Calculated properties

Q: What does r2SCAN give for tetragonal ZnLa₄ (space group I4/mmm, tetragonal)?
A: The cell volume is 329.2 Å³ and the number of formula units Z is 2.

Task: estimate the PET-MAD-S 1.6 (machine-learned potential) result for D019 yttrium trialuminide (space group P6₃/mmc, hexagonal).
Answer: cell volume 156.6 Å³ and number of formula units Z 2

Q: What does PBEsol give for monoclinic Cd₂Pb₄S₃Se₃ (space group C2/m, monoclinic)?
A: The cell volume (24 atoms) is 600.2 Å³.

Q: What does PBEsol give for monoclinic Ni₃RuSiGe (space group Pm, monoclinic)?
A: The cell volume is 141.4 Å³ and the number of atoms in the cell is 12.

Q: What does r2SCAN give for tetragonal Pd₄Tb₈CaBa₃O₂₀ (space group I4/m, tetragonal)?
A: The cell volume is 994.3 Å³ and the number of formula units Z is 2.

Task: estimate the r2SCAN result for tetragonal In₂CoSc₃ (space group P4/mmm, tetragonal).
Answer: cell volume (6 atoms) 120.9 Å³ and volume per atom 20.14 Å³

Task: estimate the r2SCAN+rVV10 result for orthorhombic bismuth sesquioxide (space group Pnma, orthorhombic).
Answer: cell volume 330.0 Å³ and number of formula units Z 4

Q: What does r2SCAN give for triclinic V₂TaAg₂S₆ (space group P1̄, triclinic)?
A: The cell volume (11 atoms) is 218.7 Å³.

Task: estimate the vdW-DF3-opt2 result for orthorhombic barium manganese tetrafluoride (space group Cmc2₁, orthorhombic).
Answer: cell volume 377.5 Å³ and number of formula units Z 4

Q: What does MACE-MPA-0 (machine-learned potential) give for CaPdRhGeP (space group C2)?
A: The cell volume is 174.7 Å³, the number of formula units Z is 2 and the volume per atom is 17.47 Å³.

Q: What does r2SCAN give for NpSb (space group P4/mmm)?
A: The cell volume is 56.10 Å³ and the number of atoms in the cell is 2.

Task: estimate the PET-OMat-S (machine-learned potential) result for orthorhombic Cu₃Ir (space group Cmmm, orthorhombic).
Answer: cell volume (8 atoms) 103.6 Å³ and volume per atom 12.94 Å³

Task: estimate the PBEsol+D3(BJ) result for trigonal Al₃As₃Si₃SeS₂ (space group P31m, trigonal).
Answer: cell volume 258.9 Å³ and number of formula units Z 1

Q: What does PET-OMAD-S (machine-learned potential) give for tetragonal SnCuPd₂ (space group P4/mmm, tetragonal)?
A: The cell volume is 60.20 Å³ and the number of atoms in the cell is 4.

Q: What does PBE+D3(BJ) give for trigonal WVS₃Se (space group P3m1, trigonal)?
A: The cell volume is 105.0 Å³ and the number of formula units Z is 1.

Task: estimate the HSE06+D3(BJ) result for rhombohedral Sn₂HfS₃Se₃ (space group R3, rhombohedral).
Answer: cell volume (hexagonal axes, 27 atoms) 630.2 Å³